Calculated properties

When AgDyS$_{2}$ in R$\bar{3}$m is calculated with vdW-DF3-opt2, the volume of the conventional unit cell (hexagonal axes, Z = 3) is 250.4 Å³.
We ran r²SCAN+rVV10 on RbPrTe4 in P4/nbm and found that its unit cell volume (12 atoms) is 441.8 Å³ and its volume per atom is 36.82 Å³.
We ran PET-OMat-S (machine-learned potential) on NbMo6 in R-3m and found that its unit cell volume (hexagonal axes) is 338.3 Å³ and its number of atoms in the cell is 21.
When In$_{2}$La$_{2}$BaSe$_{7}$ in Pbam is calculated with rVV10, the unit cell volume (Z = 2) is 689.8 Å³ and the volume per atom is 28.74 Å³.
We ran PBE on K2IBr in P4/mmm and found that its cell volume is 146.9 Å³, its number of atoms in the cell is 4 and its volume per atom is 36.72 Å³.
We ran PBEsol on Cd2OSe in Pnma and found that its unit-cell volume is 317.8 Å³, its number of formula units Z is 4 and its volume per atom is 19.86 Å³.
We ran r²SCAN+rVV10 on U$_{2}$TlCs$_{3}$Se$_{6}$ in C2/m and found that its unit-cell volume is 831.6 Å³ and its number of formula units Z is 2.
We ran PBEsol on Nb8MnReMo2 in C2/m and found that its unit cell volume (24 atoms) is 389.6 Å³.
When NiCr$_{2}$O$_{3}$ in P$\bar{3}$m1 is calculated with PBE, the unit cell volume is 59.31 Å³ and the number of atoms in the cell is 6.
When Mo$_{5}$W$_{6}$Zr in Immm is calculated with r2SCAN, the unit cell volume is 387.6 Å³, the number of atoms in the cell is 24 and the volume per atom is 16.15 Å³.
We ran r2SCAN on NiPd$_{2}$ in Immm and found that its conventional cell volume (Z = 2) is 82.08 Å³.
When Al4SmC3N in No. 8 is calculated with r2SCAN, the conventional cell volume (18 atoms) is 220.0 Å³ and the volume per atom is 12.22 Å³.
We ran r2SCAN on Cd2GeSe4 in Fmm2 and found that its unit cell volume is 805.8 Å³, its number of formula units Z is 4 and its volume per atom is 28.78 Å³.
When AlIn$_{3}$As$_{4}$ in Cm is calculated with revPBE, the conventional cell volume (16 atoms) is 463.7 Å³.
When Li$_{2}$O in Pn$\bar{3}$m is calculated with r2SCAN, the unit cell volume (Z = 2) is 70.86 Å³.
When Sc$_{3}$AsS$_{2}$ in Immm is calculated with LDA, the cell volume V is 209.1 Å³, the number of atoms in the cell is 12 and the volume per atom is 17.43 Å³.
We ran r2SCAN on TiFeAlC in P4/nmm and found that its cell volume V is 93.84 Å³ and its number of formula units Z is 2.
When LiO in P$\bar{6}$m2 is calculated with r2SCAN, the cell volume (4 atoms) is 32.69 Å³.
We ran PBEsol on PbSnCdBeP$_{4}$ in I$\bar{4}$ and found that its volume of the conventional unit cell is 362.2 Å³ and its number of formula units Z is 2.
We ran r2SCAN on Ta$_{3}$Ba$_{3}$O$_{10}$ in Cmcm and found that its unit-cell volume (Z = 4) is 933.8 Å³.
When Ba$_{2}$SiGeO$_{6}$ in P2$_{1}$ is calculated with r2SCAN, the unit cell volume (20 atoms) is 333.1 Å³ and the volume per atom is 16.66 Å³.
We ran r2SCAN on Cs2Ti2As2O in C2/m and found that its volume of the conventional unit cell (14 atoms) is 388.4 Å³.
When V$_{2}$Ti$_{4}$Si$_{3}$C$_{3}$ in C2/c is calculated with r2SCAN, the volume of the unit cell (48 atoms) is 586.6 Å³.
When MnPtAgAl in F-43m is calculated with MACE-MPA-0 (machine-learned potential), the cell volume V is 246.3 Å³ and the number of formula units Z is 4.
We ran r2SCAN on PtHfCa in P4/nmm and found that its unit-cell volume (6 atoms) is 150.7 Å³.
When GeSi$_{11}$C$_{12}$ in P31m is calculated with r²SCANh, the unit cell volume is 249.6 Å³, the number of formula units Z is 1 and the volume per atom is 10.40 Å³.
We ran MACE-MPA-0 (machine-learned potential) on Hg$_{3}$CdSTe$_{3}$ in Amm2 and found that its volume of the unit cell is 547.8 Å³, its number of formula units Z is 2 and its volume per atom is 34.24 Å³.
We ran LDA on Pb$_{4}$Te$_{3}$S in Pm$\bar{3}$m and found that its volume of the conventional unit cell (8 atoms) is 242.6 Å³ and its volume per atom is 30.32 Å³.
When MoY$_{2}$O$_{6}$ in Ccce is calculated with PET-OMat-S (machine-learned potential), the unit cell volume is 474.6 Å³ and the number of atoms in the cell is 36.
We ran PBE on CdZn$_{4}$MgO$_{6}$ in C2 and found that its unit-cell volume (Z = 2) is 315.8 Å³ and its volume per atom is 13.16 Å³.
When Be$_{2}$GeSiN$_{4}$ in I$\bar{4}$ is calculated with r2SCAN, the unit cell volume is 140.5 Å³ and the number of formula units Z is 2.
When Ga$_{3}$NiSr$_{2}$ in Pmm2 is calculated with r2SCAN, the unit-cell volume (6 atoms) is 146.1 Å³ and the volume per atom is 24.35 Å³.